{"formula": "I-42d CuInTe2(001) on F-43m InAs(100), fit 2", "xc": "r2SCAN+rVV10 with HSE06 band edges", "remark": "not checked against measurements", "valence band lineup (CuInTe2 measured from InAs) [eV]": 0.48, "conduction band lineup (CuInTe2 measured from InAs) [eV]": 1.02}